Crystal & Space group & Method & Remark & Result \\
\hline
Al$_2$CuPt & Fm$\bar{3}$m & LDA & - & unit-cell volume (16 atoms) 211.9 Å³ \\
tantalum diarsenide & C2/m & PET-OMAD-S (machine-learned potential) & - & volume of the unit cell (12 atoms) 212.5 Å³ \\
CuV & P4/nmm & r2SCAN & - & unit-cell volume (4 atoms) 50.52 Å³; volume per atom 12.63 Å³ \\
ORbSeY & Pmm2 & MACE-MPA-0 (machine-learned potential) & doubtful: it relaxed to a cell whose proportions differ from the given one's by over 8% & volume of the conventional unit cell (Z = 1) 121.9 Å³ \\
NNiSr$_2$Zn & P4/mmm & vdW-DF3-opt2 & - & unit-cell volume (Z = 1) 103.6 Å³ \\
skutterudite rhodium triarsenide & - & r2SCAN & - & unit cell volume (32 atoms) 614.1 Å³ \\
Si$_2$TaTi & Cmmm & LDA & - & cell volume 117.1 Å³; number of atoms in the cell 8 \\
C10H16Br4Se & C2/c & r2SCAN+rVV10 & - & unit cell volume 1394 Å³; number of atoms in the cell 124 \\
CuAuIn4 & I422 & r2SCAN & - & volume of the conventional unit cell 250.9 Å³; number of formula units Z 2 \\
BaMgOS & P6$_3$mc & r2SCAN & - & volume of the unit cell 180.8 Å³; number of formula units Z 2 \\
silver(I) sulfite & P2$_1$/c & HSE06 & - & unit cell volume 368.3 Å³; number of atoms in the cell 24 \\
AlInS$_6$Y$_2$ & R3 & TM & - & volume of the conventional unit cell (hexagonal axes) 660.2 Å³; number of formula units Z 3; volume per atom 22.01 Å³ \\
As$_2$In$_3$Sb & Cm & PBE+D4 & - & conventional cell volume (Z = 4) 740.7 Å³; volume per atom 30.86 Å³ \\
Ba$_2$Co$_2$In & C2 & PBE & - & unit cell volume (Z = 4) 535.0 Å³ \\
Al$_2$FeTa$_6$ & P$\bar{6}$2m & r2SCAN & - & unit cell volume (9 atoms) 149.9 Å³ \\
HfNSbZr & P$\bar{6}$m2 & r2SCAN & - & volume of the conventional unit cell 137.3 Å³; number of formula units Z 2; volume per atom 17.16 Å³ \\